{"formula": "interface of In0.6875Al0.3125As0.6875Sb0.3125 with In0.3125Ga0.6875As0.3125Sb0.6875 on InAs(001)", "xc": "HSE06+SOC", "valence band offset ΔE_v (positive if lower in In0.3125Ga0.6875As0.3125Sb0.6875) [eV]": -0.340, "calculated energy gap of In0.6875Al0.3125As0.6875Sb0.3125 [eV]": 0.635}